Calculated properties

According to r²SCAN+rVV10, Cs2MgPu2Se6 (space group C2/m) has an average Bader volume of Cs of 38.4 Å^3, an average Bader volume of Mg of 6.5 Å^3, an average Bader volume of Pu of 19.9 Å^3 and an average Bader volume of Se of 38.0 Å^3.

At the r2SCAN level, Ir9 Sc1 Ta2 (space group P4/mmm, No. 123) shows an average Bader volume of Sc of 8.7 Å^3, an average Bader volume of Ta of 11.0 Å^3 and an average Bader volume of Ir of 16.4 Å^3.

According to r²SCAN+rVV10, antifluorite K2ReBr6 (space group Fm-3m) has an average Bader volume of K of 22.8 Å^3, an average Bader volume of Re of 14.8 Å^3 and an average Bader volume of Br of 35.5 Å^3.

According to r²SCAN+rVV10, Ga1 La3 Mg1 Se7 (space group P63, No. 173) has an average Bader volume of La of 21.7 Å^3, an average Bader volume of Mg of 5.8 Å^3, an average Bader volume of Ga of 13.5 Å^3 and an average Bader volume of Se of 32.2 Å^3.

At the r²SCAN+rVV10 level, As1 N1 Sr3 (space group Imma, No. 74) shows an average Bader volume of Sr of 20.3 Å^3, an average Bader volume of As of 48.7 Å^3 and an average Bader volume of N of 20.5 Å^3.

According to r2SCAN, In3 Na4 O8 Ru1 (space group R-3m, No. 166) has an average Bader volume of Na of 7.9 Å^3, an average Bader volume of In of 11.8 Å^3, an average Bader volume of Ru of 12.8 Å^3 and an average Bader volume of O of 14.1 Å^3.

According to r²SCAN+rVV10, Ba2 Cu1 Se5 Zr1 (space group Cmc21, No. 36) has an average Bader volume of Ba of 26.0 Å^3, an average Bader volume of Cu of 14.4 Å^3, an average Bader volume of Zr of 13.8 Å^3 and an average Bader volume of Se of 32.7 Å^3.

According to r2SCAN, Sc1 Zn6 Zr1 (space group P-6m2, No. 187) has an average Bader volume of Sc of 11.4 Å^3, an average Bader volume of Zr of 15.2 Å^3 and an average Bader volume of Zn of 16.9 Å^3.

At the r²SCAN+U level, Tl2HgNpBr6 (space group R3) shows an average Bader volume of Tl of 33.9 Å^3, an average Bader volume of Hg of 47.7 Å^3, an average Bader volume of Np of 19.6 Å^3 and an average Bader volume of Br of 41.3 Å^3.

According to r2SCAN, Cu3 Pt4 Zn1 (space group I4/mmm, No. 139) has an average Bader volume of Pt of 17.2 Å^3, an average Bader volume of Cu of 10.1 Å^3 and an average Bader volume of Zn of 9.8 Å^3.

At the r2SCAN level, BaCaCd2F8 (space group Pmmm) shows an average Bader volume of Ba of 22.3 Å^3, an average Bader volume of Ca of 11.6 Å^3, an average Bader volume of Cd of 14.4 Å^3 and an average Bader volume of F of 14.1 Å^3.

According to r²SCAN+rVV10, C2H5ClN4 (space group P21/c, No. 14) has an average Bader volume of C of 8.6 Å^3, an average Bader volume of H of 3.7 Å^3, an average Bader volume of N of 13.3 Å^3 and an average Bader volume of Cl of 34.4 Å^3.

According to r²SCAN+rVV10, SrLaAgTe3 (space group Pnma) has an average Bader volume of Ag of 23.0 Å^3, an average Bader volume of Sr of 21.1 Å^3, an average Bader volume of La of 23.0 Å^3 and an average Bader volume of Te of 43.1 Å^3.

At the r2SCAN level, Mn11 Pd21 (space group P4/mmm, No. 123) shows an average Bader volume of Mn of 11.2 Å^3 and an average Bader volume of Pd of 16.7 Å^3.

According to r2SCAN, RbH5P2O8 (space group C2/c) has an average Bader volume of Rb of 28.3 Å^3, an average Bader volume of H of 1.3 Å^3, an average Bader volume of P of 2.9 Å^3 and an average Bader volume of O of 18.0 Å^3.

At the r2SCAN level, Ba1 O8 Os1 P2 (space group C2/m, No. 12) shows an average Bader volume of Ba of 25.0 Å^3, an average Bader volume of Os of 11.7 Å^3, an average Bader volume of P of 2.9 Å^3 and an average Bader volume of O of 15.1 Å^3.